DFT results

Compound & Symmetry & Functional & Remark & Result \\
\hline
Ca2SF2 & I4/mmm & GGA-PBEsol & doubtful: it relaxed to a cell whose proportions differ from the given one's by over 8% & volume of the unit cell 161.8 Å³; number of formula units Z 2 \\
CsInS2 & R-3m & PET-MAD-S 1.6 (machine-learned potential) & - & cell volume V (hexagonal axes, 12 atoms) 323.6 Å³ \\
Na2PbCl4 & Pbam & r2SCAN+rVV10 & - & volume of the conventional unit cell 362.2 Å³; number of atoms in the cell 14; volume per atom 25.87 Å³ \\
TmPt3 & Pm-3m & r2SCAN meta-GGA & - & unit cell volume (4 atoms) 66.84 Å³ \\
CaTi2O4-type MgCr2O4 & - & AM05 & - & unit cell volume (28 atoms) 256.2 Å³ \\
MgIr2Sn2 & Pmmn & optB88-vdW & - & cell volume V (10 atoms) 197.9 Å³ \\
ordered Hg0.2Zn0.8S & R3m & Stillinger-Weber (force field) & - & unit cell volume (hexagonal axes, 30 atoms) 624.0 Å³ \\
rock-salt AgCl & Fm-3m & r2SCAN+rVV10 & - & cell volume V (Z = 4) 166.3 Å³ \\
Li2FeO3 & C2/c & r2SCAN+U & - & cell volume V (Z = 8) 410.9 Å³ \\
orthorhombic BaH2 & - & GGA-PBEsol & - & unit cell volume 213.9 Å³; number of atoms in the cell 12 \\
RbGeBr2I & P4/mmm & GGA-PBE & - & cell volume (Z = 1) 184.5 Å³ \\
W2Ru2CuAl3 & P4mm & PET-MAD-S 1.6 (machine-learned potential) & - & volume of the conventional unit cell (Z = 1) 115.5 Å³ \\
Ba3Nb4O12 & P4/mmm & r2SCAN meta-GGA & - & conventional cell volume 265.8 Å³; number of atoms in the cell 19; volume per atom 13.99 Å³ \\
MoGeSi & Cmcm & GGA-PBEsol & - & volume of the conventional unit cell 169.2 Å³; number of formula units Z 4 \\
YAuS2 & R-3m & HSE06 hybrid DFT & - & volume of the conventional unit cell (hexagonal axes, 12 atoms) 322.8 Å³ \\
Au2CuSbS4 & I-42m & r2SCAN meta-GGA & - & volume of the conventional unit cell 352.6 Å³; number of atoms in the cell 16 \\
ZrCu2Sn & P63/mmc & r2SCAN meta-GGA & - & volume of the unit cell 134.9 Å³; number of atoms in the cell 8 \\
α-PbO2-type GeO2 & Pbcn & PET-OMAD-S (machine-learned potential) & - & unit cell volume (Z = 4) 110.7 Å³ \\
AgNiAsCl & R3m & GGA-PBEsol & - & unit-cell volume (hexagonal axes, 12 atoms) 208.0 Å³ \\
InGaAlSb3 & P3m1 & PET-MAD-S 1.6+D3(BJ) (machine-learned potential) & - & cell volume V 183.6 Å³; number of formula units Z 1 \\
B3 BeSe & - & revTPSS & - & unit cell volume (8 atoms) 137.9 Å³ \\
ilmenite FeTiO3 & R-3 & r2SCAN+U & - & cell volume V (hexagonal axes) 318.6 Å³; number of formula units Z 6 \\
Li3TaO4 & Pmma & PET-OMat-S (machine-learned potential) & - & unit cell volume 166.8 Å³; number of formula units Z 2 \\
Sr2CoWO6 & C2/m & r2SCAN+U & - & conventional cell volume 250.0 Å³; number of formula units Z 2 \\
Pt3Ag2Au4 & Cm & r2SCAN meta-GGA & - & unit cell volume (18 atoms) 299.9 Å³ \\
Zn3Y2O6 & R3m & r2SCAN meta-GGA & - & unit cell volume (hexagonal axes, Z = 3) 452.7 Å³ \\
trigonal GeSb4Te7 & P-3m1 & HSE06+D3 & - & unit cell volume (12 atoms) 352.6 Å³ \\
Sc2In2TeSe3 & R3m & GGA-PBEsol & - & unit cell volume (hexagonal axes) 1230 Å³; number of atoms in the cell 48 \\
Sc3RuIr2Ga3 & P-62m & GGA-PBEsol & - & cell volume 145.6 Å³; number of atoms in the cell 9; volume per atom 16.18 Å³ \\
HfSHBr & R3m & rev-vdW-DF2 & - & unit cell volume (hexagonal axes, 12 atoms) 210.4 Å³ \\
C10H7Cl2NO & P-1 & r2SCAN+rVV10 & - & conventional cell volume (42 atoms) 449.0 Å³ \\
Sc2MoN4 & Fddd & r2SCAN meta-GGA & - & cell volume (Z = 8) 718.6 Å³; volume per atom 12.83 Å³ \\